DFT results

wolframite-type nickel molybdate (P2/c), -0.8% uniaxial strain along [010] | r²SCAN | volume per atom: 10.5 Å3/atom
SrAu4GaAl8 (P4mm) | r²SCAN | N(EF) including spin-orbit coupling: 0.28 per eV per atom
ordered Mg0.5Zn0.5Te (I-42d) | HSE06 | frequency of the lowest Γ-point optical mode (negative values denote imaginary frequencies): 57.33 cm-1
Cd2PbBaF8 (I-4m2) | HSE06 | calculated direct band gap: 5.95 eV | calculated electronic band gap Eg with SOC included: 5.24 eV | calculated direct gap Eg,dir with spin-orbit coupling included: 5.83 eV
Zr2NiAl (P-1) | r²SCAN (remark: metallic, and in good metals electrons carry most of the heat) | bulk-to-shear modulus ratio: 3.03 | P-wave velocity VP: 5.35 km/s | transverse speed of sound: 2.56 km/s | mean sound velocity vm: 2.88 km/s | Debye characteristic temperature: 328 K | minimum lattice contribution to the thermal conductivity: 0.85 W m⁻¹ K⁻¹
MnMg2IBr5 (Cm), no spin | r2SCAN+rVV10 | volume per atom: 26.4 Å3/atom
AlMg2La3 (P-3m1) | r²SCAN | interband part of Im ε(ω) at a photon energy of 0.5 eV: 35 | interband part of Im ε(ω) at a photon energy of 0.75 eV: 21 | interband part of Im ε(ω) at a photon energy of 1 eV: 31 | interband part of Im ε(ω) at a photon energy of 1.25 eV: 36 | interband part of Im ε(ω) at a photon energy of 1.5 eV: 32 | interband part of Im ε(ω) at a photon energy of 2 eV: 22
PuLaNa2Se4 (P2/m) | r2SCAN+rVV10 | effective mass mn* for electrons 4° away from the c axis: 5.7 m_0 | me* along b: 18 m_0